Within r2SCAN, the Ir-Pd-Ga compound IrPdGa2 [P4/mmm] is found to have an average Ir Bader charge of -0.92 e, an average Pd Bader charge of -0.49 e and an average Ga Bader charge of 0.70 e.